First-principles data

* Y₅In₂Te₂ (#64): r²SCAN+rVV10 44 component of the elastic stiffness tensor in Voigt notation 38.0 GPa, 55 component of the elastic stiffness tensor in Voigt notation 36.6 GPa, 66 component of the elastic stiffness tensor in Voigt notation 18.9 GPa
* Cs2SiSe2S (C2/m): r²SCAN+rVV10 46 component of the elastic stiffness tensor in Voigt notation -0.2 GPa
* MnRhTiSe4 (Cm): r²SCAN 44 component of the elastic stiffness tensor in Voigt notation 38.4 GPa, 55 component of the elastic stiffness tensor in Voigt notation 29.6 GPa, 66 component of the elastic stiffness tensor in Voigt notation 22.5 GPa, 15 component of the elastic stiffness tensor in Voigt notation -2.5 GPa, 25 component of the elastic stiffness tensor in Voigt notation -1.4 GPa, 35 component of the elastic stiffness tensor in Voigt notation -1.1 GPa
* NbFeRhPt (#47): r²SCAN 11 component of the elastic stiffness tensor in Voigt notation 325 GPa, 12 component of the elastic stiffness tensor in Voigt notation 164 GPa, 13 component of the elastic stiffness tensor in Voigt notation 186 GPa, 22 component of the elastic stiffness tensor in Voigt notation 400 GPa, 23 component of the elastic stiffness tensor in Voigt notation 164 GPa, 33 component of the elastic stiffness tensor in Voigt notation 334 GPa
* HfTi₂Ni₂Pd₂As₄ (#6): r²SCAN 44 component of the elastic stiffness tensor in Voigt notation 68.6 GPa, 55 component of the elastic stiffness tensor in Voigt notation 64.4 GPa, 66 component of the elastic stiffness tensor in Voigt notation 72.5 GPa, 15 component of the elastic stiffness tensor in Voigt notation -1.7 GPa, 25 component of the elastic stiffness tensor in Voigt notation 1.5 GPa, 35 component of the elastic stiffness tensor in Voigt notation -8.6 GPa
* Rh5ZnAl4 (P4/mmm): r²SCAN 11 component of the elastic stiffness tensor in Voigt notation 363 GPa, 12 component of the elastic stiffness tensor in Voigt notation 137 GPa, 13 component of the elastic stiffness tensor in Voigt notation 138 GPa, 33 component of the elastic stiffness tensor in Voigt notation 353 GPa, 44 component of the elastic stiffness tensor in Voigt notation 120 GPa, 66 component of the elastic stiffness tensor in Voigt notation 121 GPa
* InAl₇N₈ (#8): r²SCAN 46 component of the elastic stiffness tensor in Voigt notation 2.7 GPa
* InGaSe3 (Cc): r²SCAN+rVV10 46 component of the elastic stiffness tensor in Voigt notation -7.2 GPa
* BaLaCuTe₃ (#63): r²SCAN+rVV10 11 component of the elastic stiffness tensor in Voigt notation 77.3 GPa, 12 component of the elastic stiffness tensor in Voigt notation 28.9 GPa, 13 component of the elastic stiffness tensor in Voigt notation 16.4 GPa, 22 component of the elastic stiffness tensor in Voigt notation 49.6 GPa, 23 component of the elastic stiffness tensor in Voigt notation 26.0 GPa, 33 component of the elastic stiffness tensor in Voigt notation 72.6 GPa
* Zr₅TaRh₆ (#12): r²SCAN 46 component of the elastic stiffness tensor in Voigt notation 4.0 GPa
* Y₆BiP₃S₂ (#12): r²SCAN 11 component of the elastic stiffness tensor in Voigt notation 180 GPa, 12 component of the elastic stiffness tensor in Voigt notation 30.4 GPa, 13 component of the elastic stiffness tensor in Voigt notation 36.4 GPa, 22 component of the elastic stiffness tensor in Voigt notation 157 GPa, 23 component of the elastic stiffness tensor in Voigt notation 66.3 GPa, 33 component of the elastic stiffness tensor in Voigt notation 149 GPa
* Ho₃ReO₇ (#20): r²SCAN 11 component of the elastic stiffness tensor in Voigt notation 207 GPa, 12 component of the elastic stiffness tensor in Voigt notation 91.0 GPa, 13 component of the elastic stiffness tensor in Voigt notation 113 GPa, 22 component of the elastic stiffness tensor in Voigt notation 318 GPa, 23 component of the elastic stiffness tensor in Voigt notation 130 GPa, 33 component of the elastic stiffness tensor in Voigt notation 320 GPa